Calculated properties

osmium monoboride (P6̄m2, hexagonal) / r2SCAN+rVV10 / net magnetic moment 0.00 μB per formula unit
Ca2Lu3GaSi2O12 (I41/acd) / r²SCAN / net magnetic moment 0.00 μB per formula unit
NiFeCl₄ (Imma, orthorhombic) / r2SCAN+rVV10 / net magnetic moment 0.00 μB per formula unit
TiMo₂CN₂ (P3m1, trigonal) / HSE06 (remark: another spin order may be lower) / net magnetic moment 0.54 μB per formula unit
Cs₂TlBiBr₆ (Fm3̄m, cubic) / r2SCAN+rVV10 / net magnetic moment 0.00 μB per formula unit
TiMnTe4 (C2/m) / r2SCAN+SOC / net magnetic moment 3.4 μB per formula unit
MgAlO(OH)₃ (Pm, monoclinic) / r2SCAN+rVV10 / net magnetic moment 0.00 μB per formula unit
Na₄MnOF₄ (R3m, rhombohedral) / r2SCAN+U / net magnetic moment 0.00 μB per formula unit